{"formula": "triclinic Ta2Ca2O7", "sg": "P-1", "xc": "DFT (PBEsol)", "enthalpy of formation [eV atom⁻¹]": -3.02}
{"formula": "triclinic C11H13ClN2O5S", "sg": "P-1", "xc": "r2SCAN+rVV10", "enthalpy of formation [eV atom⁻¹]": -0.24}
{"formula": "monoclinic PuTh2Tl3Te6", "sg": "C2/m", "xc": "r2SCAN+rVV10", "enthalpy of formation [eV atom⁻¹]": -1.01}
{"formula": "monoclinic ordered Mg2In0.5Ga0.5SbN4", "sg": "Pm", "xc": "r2SCAN+D3(BJ)", "remark": "doubtful: it includes the strain energy of another functional's geometry", "enthalpy of formation [eV atom⁻¹]": -0.54}